Calculated properties

Al3 Cr1 N32 Zr24 [I4/mmm] by DFT-r2SCAN → smallest principal plasma frequency ħω_p 4.89 eV, ratio of the second-largest to the largest principal plasma energy 0.97, solar absorptivity of a planar surface 45 %, luminous transmittance in daylight (200 nm film) 9 %, localized surface plasmon resonance quality factor −ε1/ε2 at 555 nm 0.00, R at 555 nm 10 %
Cr1 S5 Sr3 [P63/mcm] by DFT-r2SCAN → smallest principal plasma frequency ħω_p 0.05 eV, ratio of the second-largest to the largest principal plasma energy 0.01, solar absorptivity of a planar surface 70 %, luminous transmittance in daylight (10 nm film) 77 %, localized surface plasmon resonance quality factor −ε1/ε2 at 633 nm 0.00, R at 633 nm 17 %
Ca2 La2 Li12 Te3 [P4/nmm], wavelength: 800, thickness: 10 by DFT-PBEsol → smallest principal plasma frequency ħω_p 1.27 eV, ratio of the second-largest to the largest principal plasma energy 1, width of the transparency window above the lowest plasmon 0.00 eV, R at 800 nm 87 %, localized surface plasmon resonance quality factor −ε1/ε2 at 800 nm 4.08, CIELAB L* 78
Sr2LaBiAlO4 [P4/nmm], wavelength: 633, thickness: 10 by DFT-PBEsol → smallest principal plasma frequency ħω_p 0.01 eV, ratio of the second-largest to the largest principal plasma energy 1, width of the transparency window above the lowest plasmon 0.84 eV, R at 633 nm 11 %, localized surface plasmon resonance quality factor −ε1/ε2 at 633 nm 0.00, CIELAB L* 43
Ca6 Li2 O11 Sc4 [R-3m] by DFT-r2SCAN → smallest principal plasma frequency ħω_p 0.22 eV, ratio of the second-largest to the largest principal plasma energy 1, solar absorptivity of a planar surface 70 %, localized surface plasmon resonance quality factor −ε1/ε2 at 555 nm 0.00, R at 555 nm 7 %
C1 Hf6 Li2 N6 O1 [Fm-3m] by DFT-r2SCAN → smallest principal plasma frequency ħω_p 5.14 eV, ratio of the second-largest to the largest principal plasma energy 1, solar absorptivity of a planar surface 50 %, luminous transmittance in daylight (200 nm film) 30 %, localized surface plasmon resonance quality factor −ε1/ε2 at 555 nm 0.00, R at 555 nm 11 %
Tm3As2S3 [I4/mmm], wavelength: 1064, thickness: 10 by DFT-r2SCAN → smallest principal plasma frequency ħω_p 0.53 eV, ratio of the second-largest to the largest principal plasma energy 1, R at 1064 nm 72 %, localized surface plasmon resonance quality factor −ε1/ε2 at 1064 nm 3.38, CIELAB L* 62, redness (a*) 11